Simulation summary

With r2SCAN+rVV10, we obtain for Cu2MnSnTe4 (space group I-42m) an rms displacement of Te along c at 298 K of 0.114 Å and a Te RMS displacement ⊥ c at 298 K of 0.116 Å.